First-principles data

Formula; Symmetry; System; Method; Result
tetragonal Rb3CdH5; I4/mcm, #140; -; r2SCAN shifted to the HSE06 gap; "direct-transition absorption onset at α = 1 × 10⁴ cm⁻¹ 4.25 eV; calculated offset of the absorption onset above the band gap 0.09 eV; direct-transition absorption onset at α = 10 × 10⁴ cm⁻¹ 5.10 eV; direct-transition absorption coefficient α(589 nm) 0.00 per μm; photovoltaic efficiency limit of a 0.5 μm film from direct optical transitions 0.0 %"
Mg2(SO3)(SO4); P-1; -; DFT (r2SCAN); B 61.5 GPa
alpha-ThSi2-type CaSi2; -; -; DFT (r2SCAN); "imaginary part of the interband dielectric function at 3 eV 12; imaginary part of the interband dielectric function at 5 eV 7.5"
VPd2; Immm; -; DFT (r2SCAN); "imaginary part of the interband dielectric function at 3 eV 21; imaginary part of the interband dielectric function at 5 eV 6.1"
Ca2ZnO3; Immm; electrons; r2SCAN + spin-orbit coupling; "absolute Seebeck coefficient S(T = 900 K) at doping level N = 1e+18 cm⁻³ -516 μV/K; absolute Seebeck coefficient S(T = 900 K) at doping level N = 1e+19 cm⁻³ -320 μV/K; absolute Seebeck coefficient S(T = 900 K) at doping level N = 1e+20 cm⁻³ -142 μV/K"
orthorhombic CaMgGe; Pnma, #62; -; DFT (r2SCAN); "√⟨u²⟩ per Cartesian component for Ca at 0 K 0.054 angstrom; √⟨u²⟩ per Cartesian component for Mg at 0 K 0.059 angstrom; √⟨u²⟩ per Cartesian component for Ge at 0 K 0.044 angstrom"
K3Na2ZnF9; P-3m1; -; hybrid DFT (HSE06); calculated band-gap energy 0.00 eV
Cs2AgNbSe4; Fddd; -; r2SCAN and r2SCAN+rVV10; ε(0) 6.7
Ba3GeO; Pnma; (010) surface, ending in half a plane of Ba over O, from the bulk band edges; r2SCAN+rVV10; surface electron affinity χ 1.46 eV
orthorhombic TaNb14Ir; Cmmm, #65; -; DFT (r2SCAN); "mean Bader effective charge QB of Ta -0.04 e; mean Bader effective charge QB of Nb 0.14 e; mean Bader effective charge QB of Ir -1.96 e"
rhombohedral InCmSe2; R-3m, #166; -; r2SCAN+rVV10; "m* of holes parallel to the (001) plane 0.52 mₑ; mh* (∥ c) 0.18 mₑ"
trigonal NiGa2O4; P-3m1, #164; -; r2SCAN+rVV10; bulk modulus K 119 GPa
In7GaPAs7; P1; neutral As vacancy (site 2 of 7), 32-atom cell, from the pure elements; DFT (PBEsol); E_f 2.36 eV
orthorhombic SrRu2Al10; Cmcm, #63; -; DFT (r2SCAN); "intraband plasma frequency 2.43 eV; vF,rms 3.31 ×10⁵ m/s; product of resistivity and mean free path 30.2 ×10⁻¹⁶ Ω m²; lowest plasma frequency ωp 2.28 eV; largest intraband plasma frequency 2.51 eV; ρ0λ along the best axis 27.6 ×10⁻¹⁶ Ω m²"
orthorhombic Rb2Bi3; Immm, #71; -; r2SCAN+rVV10; heat of formation -0.37 eV atom⁻¹
monoclinic Pd3Pt3Si8; P2/m, #10; -; DFT (PBEsol); heat of formation -0.49 eV atom⁻¹